First-principles data

When SnPb5C2 (space group I-4) is calculated with HSE06 hybrid DFT, the volume of the conventional unit cell (16 atoms) is 436.4 Å³ and the volume per atom is 27.27 Å³.
We ran r2SCAN+rVV10 on Tl2HgBr2 (thallium mercury bromide) (space group P2_1/m) and found that its volume of the conventional unit cell is 333.5 Å³, its number of formula units Z is 2 and its volume per atom is 33.35 Å³.
We ran PET-OMAD-S (machine-learned potential) on CdZnSe2 (cadmium zinc selenide) (space group Pmc2_1) and found that its volume of the conventional unit cell is 201.0 Å³, its number of formula units Z is 2 and its volume per atom is 25.12 Å³.
When β-tin difluoride (space group P2_12_12_1) is calculated with GGA-PBEsol, the volume of the conventional unit cell is 209.6 Å³ and the number of formula units Z is 4.
We ran GGA-PBEsol on the Sc-Ti-Ag compound ScTiAg4 (space group P4/mmm) and found that its volume of the conventional unit cell is 103.1 Å³ and its number of formula units Z is 1.
When SrCu2O3 (strontium copper oxide) (space group Pmmm) is calculated with rev-vdW-DF2, the volume of the conventional unit cell is 158.2 Å³ and the number of formula units Z is 2.
We ran GGA-PBEsol on Y3AlN4 (yttrium aluminum nitride) (space group R-3m) and found that its volume of the conventional unit cell (hexagonal axes) is 307.5 Å³, its number of atoms in the cell is 24 and its volume per atom is 12.81 Å³.
When the La-Sc-Cu compound La2ScCu (space group P4mm) is calculated with r2SCAN meta-GGA, the volume of the conventional unit cell (4 atoms) is 107.8 Å³ and the volume per atom is 26.96 Å³.
We ran r2SCAN+D3 on hexagonal yttrium indate (space group P6_3cm) and found that its volume of the conventional unit cell (Z = 6) is 417.0 Å³.
When Hg4Mg2S3Te3 (space group P3m1) is calculated with PET-OMat-S (machine-learned potential), the volume of the conventional unit cell (Z = 1) is 365.8 Å³ and the volume per atom is 30.48 Å³.
When CsAsSe3 (space group P2_1) is calculated with r2SCAN+rVV10, the volume of the conventional unit cell (10 atoms) is 333.0 Å³ and the volume per atom is 33.30 Å³.
We ran r2SCAN meta-GGA on CuZn2InO4 (copper zinc indium oxide) (space group P-3m1) and found that its volume of the conventional unit cell (Z = 1) is 101.4 Å³ and its volume per atom is 12.67 Å³.
We ran r2SCAN meta-GGA on NiBa2TeO6 (space group Fm-3m) (remark: not the ground state) and found that its volume of the conventional unit cell is 533.7 Å³ and its number of formula units Z is 4.
We ran GGA-PBEsol on the Sc-Pt-Zn compound Sc4Pt3Zn (space group P4/mmm) and found that its volume of the conventional unit cell is 139.4 Å³, its number of atoms in the cell is 8 and its volume per atom is 17.42 Å³.
When the Sc-Pb compound Sc2Pb (space group P6_3/mmc) is calculated with GGA-PBEsol, the volume of the conventional unit cell (6 atoms) is 136.1 Å³ and the volume per atom is 22.68 Å³.
We ran r2SCAN meta-GGA on LaZnGa (space group Imm2) and found that its volume of the conventional unit cell is 270.0 Å³, its number of formula units Z is 4 and its volume per atom is 22.50 Å³.
When CaAgTe2 (space group P21/c) is calculated with r2SCAN meta-GGA, the volume of the conventional unit cell (Z = 4) is 450.6 Å³ and the volume per atom is 28.16 Å³.
When Cd4Zn2SeS3Te2 (space group C2) is calculated with MACE-MPA-0 (machine-learned potential), the volume of the conventional unit cell (24 atoms) is 665.4 Å³.
We ran r2SCAN meta-GGA on AuIrO2 (gold iridium oxide) (space group R-3m) and found that its volume of the conventional unit cell (hexagonal axes, 12 atoms) is 158.2 Å³.
When SrCu2S2 (space group I4/mmm) is calculated with r2SCAN meta-GGA, the volume of the conventional unit cell is 179.3 Å³ and the number of formula units Z is 2.
We ran HISS on LaCoIrAsP (space group C222) and found that its volume of the conventional unit cell is 348.4 Å³ and its number of atoms in the cell is 20.
We ran PET-MAD-S 1.6 (machine-learned potential) on HfZrGe4Si2O16 (space group C2/m) and found that its volume of the conventional unit cell is 467.0 Å³, its number of atoms in the cell is 48 and its volume per atom is 9.730 Å³.
When BeO (space group P42/mnm) is calculated with MACE-MPA-0 (machine-learned potential), the volume of the conventional unit cell (8 atoms) is 57.82 Å³.
When Pb3Sn2Se5 (lead tin selenide) (space group Immm) is calculated with PET-MAD-S 1.6 (machine-learned potential), the volume of the conventional unit cell is 575.6 Å³ and the number of atoms in the cell is 20.